DFT results

- RuW₅Al₆ (Immm): PET-OMat-S (machine-learned potential) unit-cell volume (24 atoms) 369.0 Å³